DFT results

rock salt yttrium monobismuthide
functional: GGA-PBEsol
volume of the conventional unit cell: 242.7 Å³
number of atoms in the cell: 8
volume per atom: 30.34 Å³

MgLa6Pb [P1, #1]
functional: r²SCAN
cell volume V (Z = 1): 272.2 Å³

ordered Sn0.6Ge0.3Si0.1 [R3m, #160]
functional: MACE-MPA-0 (machine-learned potential)
unit cell volume (hexagonal axes): 902.4 Å³
number of atoms in the cell: 30

Ti3Al5 [Cmmm, #65]
functional: r²SCAN
volume of the conventional unit cell (16 atoms): 254.1 Å³

Nd2FeAlO6 [P21/c, #14]
functional: HSE
unit cell volume (Z = 2): 225.4 Å³
volume per atom: 11.27 Å³

Na2LiN9 [C2/m, #12]
functional: r²SCAN
conventional cell volume (Z = 2): 309.5 Å³

K2MnCl5Br [I4mm]
functional: r²SCAN
unit cell volume (18 atoms): 472.2 Å³

HfW3C2N2 [R-3m, #166]
functional: HSE
cell volume (hexagonal axes): 254.1 Å³
number of atoms in the cell: 24